| Crystal | Symmetry | Theory | Remark | Magnetic moment [μB per formula unit] |
|---|---|---|---|---|
| Li2BeCl4 | I-42d | DFT (r2SCAN) | - | 0.00 |
| La3ZnSi3 | Imm2 | DFT (r2SCAN) | - | 0.00 |
| LaNiReO6 | P2_1/m | r2SCAN+U | - | 0.00 |
| CuCd6 | Cmcm | DFT (r2SCAN) | - | 0.00 |
| AuRhGe2S6 | Pm | r2SCAN+rVV10 | - | 0.00 |
| Cs4BTe2I3 | C2/m | DFT (r2SCAN) | - | 0.00 |
| Na2FeCr3O8 | C2/m | DFT (r2SCAN) | another spin order may be lower | 12.00 |
| NdZn2Si2 | I4/mmm | DFT (r2SCAN) | 4f moments left out | 0.00 |